Simulation summary

At the PBEsol+DMFT level, Nb<sub>2</sub>GaSb<sub>3</sub> (P-4m2) shows an electronic heat capacity coefficient γ of 4.326 mJ/(mol K²). At the PBEsol+DMFT level, TaAgCo4 (F-43m) shows an electronic heat capacity coefficient γ of 42.648 mJ/(mol K²). At the PBEsol+DMFT level, Ta2VFe3 (R-3m) shows an electronic heat capacity coefficient γ of 41.934 mJ/(mol K²). At the PBEsol+DMFT level, NiPt<sub>5</sub>Cu<sub>4</sub>Ga<sub>2</sub> (C2/m) shows an electronic heat capacity coefficient γ of 11.96 mJ/(mol K²). At the PBEsol+DMFT level, Ti<sub>2</sub>CrIr<sub>2</sub>CuGa<sub>2</sub> (P-4m2) (P-4m2 chemical order, 33% hetero-pairs) shows an electronic heat capacity coefficient γ of 19.496 mJ/(mol K²). At the PBEsol+DMFT level, Nb<sub>2</sub>RhAl<sub>3</sub> (P6<sub>3</sub>/mmc) shows an electronic heat capacity coefficient γ of 12.186 mJ/(mol K²). At the PBEsol+DMFT level, Mo6Ni7 (R-3m) (+2% uniaxial strain along [1-100]) shows an electronic heat capacity coefficient γ of 53.61 mJ/(mol K²). At the PBEsol+DMFT level, NiAl (P2<sub>1</sub>3) shows an electronic heat capacity coefficient γ of 1.778 mJ/(mol K²). According to PBEsol+DMFT, CoPt<sub>2</sub>Cu<sub>3</sub> (Pmmm) has an electronic heat capacity coefficient γ of 51.216 mJ/(mol K²). According to PBEsol+DMFT, ordered W<sub>0.5</sub>Mo<sub>0.5</sub>Al (Pmmm) has an electronic heat capacity coefficient γ of 3.098 mJ/(mol K²). According to PBEsol+DMFT, HfZrTi2Se2Te6 (Pm) has an electronic heat capacity coefficient γ of 9.60 mJ/(mol K²). According to PBEsol+DMFT, Sr3PdAs4 (Immm) has an electronic heat capacity coefficient γ of 2.824 mJ/(mol K²). According to PBEsol+DMFT, Co11Pb4Si (Pm-3m) has an electronic heat capacity coefficient γ of 66.08 mJ/(mol K²). According to PBEsol+DMFT, Hf3ZrV4Sn4 (Amm2) has an electronic heat capacity coefficient γ of 24.71 mJ/(mol K²). According to PBEsol+DMFT, VP<sub>4</sub> (C2/m) has an electronic heat capacity coefficient γ of 7.620 mJ/(mol K²). According to PBEsol+DMFT, LaRhSi (P2<sub>1</sub>3) has an electronic heat capacity coefficient γ of 2.205 mJ/(mol K²). At the PBEsol+DMFT level, LaRhP (P63/mmc) shows an electronic heat capacity coefficient γ of 5.571 mJ/(mol K²). According to PBEsol+DMFT, HfTiSi (P4/nmm) has an electronic heat capacity coefficient γ of 7.401 mJ/(mol K²). According to PBEsol+DMFT, Ru<sub>3</sub>Co<sub>2</sub>Ni (P3m1) has an electronic heat capacity coefficient γ of 57.816 mJ/(mol K²). According to PBEsol+DMFT, PdTaNbTe<sub>6</sub> (Cm) has an electronic heat capacity coefficient γ of 6.507 mJ/(mol K²). At the PBEsol+DMFT level, TaNiCo<sub>4</sub> (F-43m) shows an electronic heat capacity coefficient γ of 64.92 mJ/(mol K²). At the PBEsol+DMFT level, HfPd<sub>2</sub>Al (P6<sub>3</sub>/mmc) shows an electronic heat capacity coefficient γ of 6.220 mJ/(mol K²). According to PBEsol+DMFT, CoAl<sub>12</sub> (Im-3) has an electronic heat capacity coefficient γ of 14.43 mJ/(mol K²). At the PBEsol+DMFT level, cubic perovskite BaMoO<sub>3</sub> shows an electronic heat capacity coefficient γ of 7.275 mJ/(mol K²).